{"compound": "monoclinic barium bismuthate", "space_group": "C2/m, monoclinic", "method": "DFT-r2SCAN", "cell volume V (20 atoms) [Å³]": 332.3}
{"compound": "orthorhombic Bi2O6PbTi", "space_group": "Pmm2, orthorhombic", "method": "DFT-PBEsol", "cell volume V (10 atoms) [Å³]": 168.2}
{"compound": "orthorhombic C2OZr6", "space_group": "Pnnm, orthorhombic", "method": "DFT-r2SCAN", "cell volume V (Z = 2) [Å³]": 301.1}
{"compound": "monoclinic Au3GaLi", "space_group": "P2_1/m, monoclinic", "method": "DFT-r2SCAN", "cell volume V [Å³]": 160.4, "number of formula units Z": 2}
{"compound": "monoclinic CsInSe2", "space_group": "C2/c, monoclinic", "method": "optB88-vdW", "cell volume V (16 atoms) [Å³]": 591.6}
{"compound": "rhombohedral CrN5Ti3V", "space_group": "R3m, rhombohedral", "method": "MACE-MPA-0 (machine-learned potential)", "cell volume V (hexagonal axes) [Å³]": 272.5, "number of atoms in the cell": 30}
{"compound": "YGa3O6", "space_group": "R3", "method": "SevenNet-l3i5 (machine-learned potential)", "cell volume V (hexagonal axes) [Å³]": 333.7, "number of atoms in the cell": 30}
{"compound": "rhombohedral AlF6Ga", "space_group": "R-3, rhombohedral", "method": "DFT-PBEsol", "cell volume V (hexagonal axes, 24 atoms) [Å³]": 273.2}
{"compound": "monoclinic Ge6Lu2Ni", "space_group": "C2/m, monoclinic", "method": "BEEF-vdW", "cell volume V (36 atoms) [Å³]": 681.5}
{"compound": "tetragonal NTaW", "space_group": "P4/nmm, tetragonal", "method": "r2SCAN+rVV10", "cell volume V [Å³]": 74.04, "number of atoms in the cell": 6}
{"compound": "trigonal As6Ga5In", "space_group": "P31m, trigonal", "method": "DFT-PBEsol", "cell volume V [Å³]": 281.7, "number of atoms in the cell": 12, "volume per atom [Å³]": 23.48}
{"compound": "orthorhombic Al3V2Zn3", "space_group": "C222, orthorhombic", "method": "DFT-r2SCAN", "remark": "doubtful", "cell volume V (Z = 2) [Å³]": 230.7}
{"compound": "rhombohedral MoN4Ti2Zr", "space_group": "R3m, rhombohedral", "method": "DFT-r2SCAN", "cell volume V (hexagonal axes) [Å³]": 247.0, "number of formula units Z": 3, "volume per atom [Å³]": 10.29}
{"compound": "tetragonal Ag2AuNi", "space_group": "P4/mmm, tetragonal", "method": "HISS+SOC", "cell volume V (Z = 1) [Å³]": 62.50}
{"compound": "monoclinic Co5Mn", "space_group": "C2/m, monoclinic", "method": "DFT-r2SCAN", "cell volume V [Å³]": 136.4, "number of atoms in the cell": 12, "volume per atom [Å³]": 11.37}
{"compound": "chalcopyrite AlAs2Ga", "space_group": "I-42d, tetragonal", "method": "HSE06+D3", "cell volume V [Å³]": 353.4, "number of formula units Z": 4}
{"compound": "orthorhombic copper(I) oxide", "space_group": "Cccm, orthorhombic", "method": "r2SCAN+U+rVV10", "cell volume V [Å³]": 942.5, "number of formula units Z": 24, "volume per atom [Å³]": 13.09}
{"compound": "trigonal CGePb2", "space_group": "P3m1, trigonal", "method": "DFT-PBEsol", "cell volume V [Å³]": 294.4, "number of atoms in the cell": 12}
{"compound": "orthorhombic PtSb4", "space_group": "Ccce, orthorhombic", "method": "DFT (LDA)", "cell volume V (20 atoms) [Å³]": 483.7}
{"compound": "tetragonal CoFeO6Re", "space_group": "P4_2nm, tetragonal", "method": "r2SCAN+U", "cell volume V [Å³]": 192.2, "number of atoms in the cell": 18, "volume per atom [Å³]": 10.68}
{"compound": "orthorhombic FeNb", "space_group": "Cmmm, orthorhombic", "method": "DFT-PBEsol", "remark": "not the ground state", "cell volume V [Å³]": 56.23, "number of formula units Z": 2, "volume per atom [Å³]": 14.06}
{"compound": "cubic Cu3V", "space_group": "Pm-3m, cubic", "method": "rVV10", "cell volume V (Z = 1) [Å³]": 52.40}
{"compound": "Hf4Zr2FeAs2", "space_group": "Amm2", "method": "DFT-r2SCAN", "cell volume V [Å³]": 339.5, "number of atoms in the cell": 18}
{"compound": "rock-salt thorium mononitride", "space_group": "Fm-3m, cubic", "method": "vdW-DF-cx", "cell volume V [Å³]": 135.7, "number of formula units Z": 4}
{"compound": "Pb2TaSnO6", "space_group": "P4/mmm", "method": "SevenNet-0 (machine-learned potential)", "cell volume V (Z = 1) [Å³]": 139.9}
{"compound": "trigonal C2Ge3Pb", "space_group": "P3m1, trigonal", "method": "DFT-r2SCAN", "cell volume V [Å³]": 107.3, "number of formula units Z": 1, "volume per atom [Å³]": 17.88}
{"compound": "orthorhombic O5Sr2Y2", "space_group": "Cmce, orthorhombic", "method": "DFT-HSE06", "cell volume V [Å³]": 506.9, "number of formula units Z": 4}
{"compound": "tetragonal Ba3Lu2O6", "space_group": "I4/mmm, tetragonal", "method": "DFT-r2SCAN", "cell volume V (Z = 2) [Å³]": 395.8}
{"compound": "cubic S4TaTl3", "space_group": "I-43m, cubic", "method": "PBE0", "cell volume V (16 atoms) [Å³]": 474.1}
{"compound": "Ti3SiO", "space_group": "Cmcm", "method": "r2SCAN+rVV10", "cell volume V [Å³]": 257.4, "number of formula units Z": 4, "volume per atom [Å³]": 12.87}
{"compound": "tetragonal tantala", "space_group": "I4/mmm, tetragonal", "method": "DFT-r2SCAN", "cell volume V (Z = 16) [Å³]": 1586}
{"compound": "orthorhombic Rh5Ti", "space_group": "Cmmm, orthorhombic", "method": "PET-MAD-S 1.6 (machine-learned potential)", "cell volume V (Z = 2) [Å³]": 167.5}